Compound	Space group	Method	Electronic density of states at the Fermi level N(EF) [per eV per atom]
AuIn4Sr5	P4/mmm	r2SCAN	0.56
SrYGa2	P4/mmm	r2SCAN	0.45